* C2RhSeTi4 (P-6m2): DFT (r2SCAN) plasma frequency ωp 3.01 eV, vF,rms 3.95 ×10⁵ m/s, electrical resistivity times electron MFP 23.0 ×10⁻¹⁶ Ω m², lowest Drude plasma frequency 1.73 eV, maximum plasma frequency 3.48 eV, product of resistivity and electron mean free path along the most favourable axis 18.1 ×10⁻¹⁶ Ω m²
* CoHfIn5 (P4/mmm): DFT (r2SCAN) plasma frequency ωp 4.53 eV, vF,rms 6.46 ×10⁵ m/s, electrical resistivity times electron MFP 16.3 ×10⁻¹⁶ Ω m², lowest Drude plasma frequency 3.04 eV, maximum plasma frequency 5.11 eV, product of resistivity and electron mean free path along the most favourable axis 13.1 ×10⁻¹⁶ Ω m²
* AuN2STi4 (P-6m2): DFT (r2SCAN) plasma frequency ωp 3.73 eV, vF,rms 2.95 ×10⁵ m/s, electrical resistivity times electron MFP 12.0 ×10⁻¹⁶ Ω m², lowest Drude plasma frequency 2.54 eV, maximum plasma frequency 4.20 eV, product of resistivity and electron mean free path along the most favourable axis 9.73 ×10⁻¹⁶ Ω m²
* MgP4Rh6 (P-6m2): DFT (r2SCAN) plasma frequency ωp 2.59 eV, vF,rms 3.03 ×10⁵ m/s, electrical resistivity times electron MFP 24.3 ×10⁻¹⁶ Ω m², lowest Drude plasma frequency 2.59 eV, maximum plasma frequency 2.59 eV, product of resistivity and electron mean free path along the most favourable axis 23.9 ×10⁻¹⁶ Ω m²
* Bi3Ca2Pd2 (C2/m): r²SCAN+rVV10 plasma frequency ωp 3.85 eV, vF,rms 5.77 ×10⁵ m/s, electrical resistivity times electron MFP 20.4 ×10⁻¹⁶ Ω m², lowest Drude plasma frequency 3.26 eV, maximum plasma frequency 4.33 eV, product of resistivity and electron mean free path along the most favourable axis 17.1 ×10⁻¹⁶ Ω m²
* BaIn5 (P6/mmm): DFT (r2SCAN) plasma frequency ωp 5.44 eV, vF,rms 7.94 ×10⁵ m/s, electrical resistivity times electron MFP 14.3 ×10⁻¹⁶ Ω m², lowest Drude plasma frequency 3.34 eV, maximum plasma frequency 6.23 eV, product of resistivity and electron mean free path along the most favourable axis 11.4 ×10⁻¹⁶ Ω m²
* Ca2Cu2Ge (C2/c): DFT (r2SCAN) plasma frequency ωp 1.95 eV, vF,rms 3.53 ×10⁵ m/s, electrical resistivity times electron MFP 50.9 ×10⁻¹⁶ Ω m², lowest Drude plasma frequency 1.46 eV, maximum plasma frequency 2.32 eV, product of resistivity and electron mean free path along the most favourable axis 40.6 ×10⁻¹⁶ Ω m²
* AuY3 (Cmcm): DFT (r2SCAN) plasma frequency ωp 2.21 eV, vF,rms 2.51 ×10⁵ m/s, electrical resistivity times electron MFP 29.0 ×10⁻¹⁶ Ω m², lowest Drude plasma frequency 1.51 eV, maximum plasma frequency 3.02 eV, product of resistivity and electron mean free path along the most favourable axis 17.0 ×10⁻¹⁶ Ω m²
* GePd2Sn (Pmn21): DFT (r2SCAN) plasma frequency ωp 4.84 eV, vF,rms 8.03 ×10⁵ m/s, electrical resistivity times electron MFP 17.6 ×10⁻¹⁶ Ω m², lowest Drude plasma frequency 4.51 eV, maximum plasma frequency 5.29 eV, product of resistivity and electron mean free path along the most favourable axis 14.9 ×10⁻¹⁶ Ω m²
* VNiGe (Pnma): DFT (r2SCAN) plasma frequency ωp 0.64 eV, vF,rms 1.39 ×10⁵ m/s, electrical resistivity times electron MFP 193 ×10⁻¹⁶ Ω m², lowest Drude plasma frequency 0.55 eV, maximum plasma frequency 0.70 eV, product of resistivity and electron mean free path along the most favourable axis 174 ×10⁻¹⁶ Ω m²
* Ba2AlS4 (P21/m): r²SCAN+rVV10 plasma frequency ωp 2.93 eV, vF,rms 10.4 ×10⁵ m/s, electrical resistivity times electron MFP 59.6 ×10⁻¹⁶ Ω m², lowest Drude plasma frequency 0.07 eV, maximum plasma frequency 5.07 eV, product of resistivity and electron mean free path along the most favourable axis 19.9 ×10⁻¹⁶ Ω m²
* Ce5O12V2 (P1): r²SCAN+U plasma frequency ωp 0.24 eV, vF,rms 0.20 ×10⁵ m/s, electrical resistivity times electron MFP 194 ×10⁻¹⁶ Ω m², lowest Drude plasma frequency 0.07 eV, maximum plasma frequency 0.40 eV, product of resistivity and electron mean free path along the most favourable axis 77.2 ×10⁻¹⁶ Ω m²